Computed values

With DFT-r2SCAN, we obtain for PtZnGa₂ (Cmcm) (remark: metallic, and in good metals electrons carry most of the heat) a ratio of bulk to shear moduli (K/G) of 3.57, a vl of 3.81 km/s, a transverse elastic wave velocity vt of 1.72 km/s, an average sound speed v_avg of 1.94 km/s, a TD of 229 K and a minimal lattice thermal conductivity (k_min) of 0.63 W/mK.
With DFT-r2SCAN, we obtain for Cu2MgSn3S8 (R-3m) a ratio of bulk to shear moduli (K/G) of 1.94, a vl of 5.22 km/s, a transverse elastic wave velocity vt of 2.89 km/s, an average sound speed v_avg of 3.22 km/s, a TD of 351 K and a minimal lattice thermal conductivity (k_min) of 0.82 W/mK.
With DFT-r2SCAN, we obtain for Pb(SCN)Cl (Pnma) a ratio of bulk to shear moduli (K/G) of 2.14, a vl of 3.27 km/s, a transverse elastic wave velocity vt of 1.76 km/s, an average sound speed v_avg of 1.96 km/s, a TD of 211 K and a minimal lattice thermal conductivity (k_min) of 0.49 W/mK.
Calculations on CaV₂O₆ (C222) with DFT-r2SCAN yield a ratio of bulk to shear moduli (K/G) of 2.49, a vl of 4.98 km/s, a transverse elastic wave velocity vt of 2.55 km/s, an average sound speed v_avg of 2.85 km/s, a TD of 356 K and a minimal lattice thermal conductivity (k_min) of 0.98 W/mK.